DFT results

[the Wannier-Mott model (on r2SCAN's masses and permittivity)] Cd₂MgS₃ [Cmc2₁, No. 36] (remark: by the Wannier-Mott model): theoretical exciton binding energy included in the optical gap = 0.10 eV
[r2SCAN+rVV10 shifted to the HSE06 gap] TcAg₂NaF₈ [P2/m, No. 10]: index of refraction along b at a wavelength of 589 nm = 0.66, refractive index at 589 nm at 44° to the c axis = 1.09, index of refraction at 589 nm along a principal axis tilted 37° from a = 1.67